Calculated properties

Crystal & Symmetry & System & Method & Remark & Result \\
\hline
PdBaTe & I4$_1$md & point defect $\mathrm{V_{Pd}}$, under the most favorable growth conditions for the defect & r²SCAN+rVV10 with HSE06 band edges & further charges may be stable & energy of formation for net charge 0 with the electron chemical potential at the VBM 0.01 eV \\
brannerite-type cadmium metavanadate & C2/m & point defect $\mathrm{Ni_{V}}$, under the most favorable growth conditions for the defect & r²SCAN with HSE06 band edges & - & energy of formation for net charge +3 with the electron chemical potential at the VBM 2.44 eV; energy of formation for net charge +2 with the electron chemical potential at the VBM 1.54 eV; energy of formation for net charge +1 with the electron chemical potential at the VBM 1.96 eV; energy of formation for net charge 0 with the electron chemical potential at the VBM 3.48 eV; energy of formation for net charge -1 with the electron chemical potential at the VBM 5.32 eV; energy of formation for net charge -2 with the electron chemical potential at the VBM 7.66 eV \\
WSb$_2$O$_6$ & P$\bar{1}$ & point defect $\mathrm{Sb_{i}}$, under the most favorable growth conditions for the defect & r²SCAN with HSE06 band edges & further charges may be stable & energy of formation for net charge +5 with the electron chemical potential at the VBM -5.37 eV; energy of formation for net charge +4 with the electron chemical potential at the VBM -4.45 eV; energy of formation for net charge +3 with the electron chemical potential at the VBM -3.70 eV \\
Al$_4$CdSb$_4$S & R3m & point defect $\mathrm{Mg_{Al}}$, lattice site 3a (0 0 0.39), growth environment most favourable for its incorporation & r²SCAN+rVV10 with HSE06 band edges & further charges may be stable & energy of formation for net charge 0 with the electron chemical potential at the VBM 1.89 eV; energy of formation for net charge -1 with the electron chemical potential at the VBM 1.99 eV \\